First-principles data

Crystal & Space group & Functional & Remark & Magnetic moment [μB/formula unit] \\
\hline
NiC$_{2}$N$_{2}$Se$_{2}$ & C2/m & rev-vdW-DF2 & another spin order may be lower & 2.00 \\
La2Sc2Sn2O & I4/mmm & r²SCAN & - & 1.84 \\
Pt$_{2}$Cr & Cm & HSE06 & another spin order may be lower & 4.04 \\
Pt2In2Te5 & P3m1 & r²SCAN+rVV10 & - & 0.00 \\
Au$_{4}$Ca$_{3}$ & R$\bar{3}$ & r²SCAN+rVV10 & - & 0.00 \\
NiMnAsBr & P3m1 & PBEsol & another spin order may be lower & 2.99 \\
Hf2W3Al & R-3m & r²SCAN & - & 0.00 \\
InCo$_{6}$Ge & P4/mmm & r²SCAN & - & 9.43 \\
MgIr2 & P63/mmc & revTPSS & - & 0.00 \\
InCu$_{2}$Y & P6$_{3}$/mmc & r²SCAN & - & 0.00 \\
Zn2InAsSe2 & P3m1 & r²SCAN+rVV10 & - & 0.00 \\
Al$_{4}$NiFe$_{3}$ & P4/mmm & r²SCAN & - & 2.29 \\
Li2CoSnS4 & I-42m & AM05 & another spin order may be lower & 3.00 \\
BaCuB2O5 & C2 & PBE0 & - & 1.00 \\
NiRbCsI$_{5}$ & Imm2 & optPBE-vdW & another spin order may be lower & 1.00 \\
HfCu$_{2}$O$_{4}$ & P2/c & r²SCAN & - & 0.00 \\
BN & P63mc & optB86b-vdW & - & 0.00 \\
Mn$_{2}$CuS$_{4}$ & Fd$\bar{3}$m & r²SCAN & - & 7.0 \\
RhCo$_{3}$Si$_{2}$ & P4/mmm & r²SCAN & - & 4.33 \\
Cd$_{4}$As$_{2}$Br$_{3}$ & Pa$\bar{3}$ & r²SCAN+rVV10 & - & 0.00 \\
Sc$_{2}$LiH$_{3}$O$_{2}$ & R3m & r²SCAN & - & 0.00 \\
CoCsO$_{2}$ & P2$_{1}$ & r²SCAN+U & - & 0.00 \\
VMoS$_{2}$Se$_{2}$ & P$\bar{6}$m2 & PBE+D3(BJ) & - & 0.68 \\
MoCo$_{15}$Sr$_{8}$O$_{32}$ & Pm & r²SCAN+U & the magnetic order is undecided & 0.00 \\
Fe4Co2NiIr & P4/mmm & r²SCAN & - & 17.82 \\
UBeAcN$_{3}$ & P2$_{1}$/m & r²SCAN & - & 0.00 \\
CuOs$_{2}$VTi$_{4}$ & P4/mmm & r²SCAN & - & 1.85 \\
V5IrSi2 & C2 & r²SCAN & - & 0.00 \\
Bi$_{3}$Sb & R3m & rev-vdW-DF2 & - & 0.00 \\
In$_{2}$Pd$_{2}$Ba & P4/nmm & r²SCAN+rVV10 & - & 0.00 \\
Be$_{3}$ReO$_{3}$HN$_{2}$ & Pm & r²SCAN+rVV10 & - & 0.00 \\
TiCrO4 & Pmn21 & WC & - & 2.00 \\